DFT results

crystal & space group & method & main component V$_{zz}$ of the EFG tensor at Nb [×10²¹ V/m²] & asymmetry parameter η of the Nb EFG tensor & abs(C$_Q$) for Nb [MHz] & highest ν$_{NQR}$(Nb) [MHz] & main component V$_{zz}$ of the EFG tensor at V [×10²¹ V/m²] & asymmetry parameter η of the V EFG tensor \\
\hline
NbVSe$_4$ & No. 187 & r2SCAN+rVV10 & -7.69 & 0.00 & 59.5 & 9.91 & -5.95 & 0.00 \\